Rb2LuGaBr6 (#148) by optB88-vdW -> unit cell volume (hexagonal axes, Z = 3) 1081 Å³
W2Al (#139) by HSE -> unit-cell volume (6 atoms) 92.74 Å³, volume per atom 15.46 Å³
B20 FeGe (#198) by MS2 -> volume of the unit cell 97.12 Å³, number of atoms in the cell 8, volume per atom 12.14 Å³
Mg4Te3Se (#115) by r²SCAN -> cell volume V 254.1 Å³, number of formula units Z 1